DFT results

1. SrFe(PO<sub>4</sub>)F<sub>2</sub> in P2<sub>1</sub>/c, #14, temperature: 300, mass of: Sr, mass: 137.3: Boltzmann equation in r²SCAN+U, with Sr's mass set to 137.3 average phonon linewidth-to-frequency ratio at room temperature from the r2SCAN+U Boltzmann transport equation with the mass of one element modified 3.74 %, off-diagonal fraction of the phonon thermal conductivity at room temperature in an r2SCAN+U BTE calculation with the mass of one atomic species changed 37.15 %, four-phonon scattering fraction for heat-carrying phonons at room temperature (BTE, r2SCAN+U, one element's mass changed) 19.0 %, mean free path above which phonons carry half of the heat at room temperature (Boltzmann transport equation, r²SCAN+U, altered mass for one element) 1.4 nm